Calculated properties

crystal	symmetry	functional	result
Ca6NiN5	P63/mcm	DFT (r2SCAN)	energy separation to the next valence band of the same spin 0.00 eV
Li4MnOF5	C2/m, #12	r2SCAN+U	energy separation to the next valence band of the same spin 0.05 eV
CeCmCl5	P2_1/m, #11	r2SCAN+U	energy separation to the next valence band of the same spin 0.94 eV
GdRhO3	Pnma	DFT (r2SCAN)	energy separation to the next valence band of the same spin 0.12 eV
CsRbVSe3	C2/m	r2SCAN+rVV10	energy separation to the next valence band of the same spin 0.00 eV
Cs2AgVCl6	C2/m, #12	r2SCAN+U+rVV10	energy separation to the next valence band of the same spin 0.00 eV
CsHgGa2Br8	R-3, #148	r2SCAN+rVV10	energy separation to the next valence band of the same spin 1.65 eV
CsLiReCl6	P312	r2SCAN+rVV10	energy separation to the next valence band of the same spin 0.01 eV
KCe2Cl4F3	Cmmm	r2SCAN+U	energy separation to the next valence band of the same spin 0.00 eV; depth of the opposite-spin valence-band top below the VBM 1.78 eV
Na2ScPuS4	P2/m, #10	DFT (r2SCAN)	energy separation to the next valence band of the same spin 0.16 eV
Ba3Fe10SnO20	C2/m, #12	r2SCAN+U	energy separation to the next valence band of the same spin 0.00 eV
Na2MnPd2O6	C2/m, #12	r2SCAN+U	energy separation to the next valence band of the same spin 0.32 eV
Sr2LaIrO6	C2/m, #12	DFT (r2SCAN)	energy separation to the next valence band of the same spin 0.34 eV
La3Ga2CrO9	P-3m1, #164	r2SCAN+U	energy separation to the next valence band of the same spin 0.05 eV
CdMnSe2	P3m1	r2SCAN+rVV10	energy separation to the next valence band of the same spin 0.02 eV
Li5FeO4	Pbca	r2SCAN+U	energy separation to the next valence band of the same spin 0.00 eV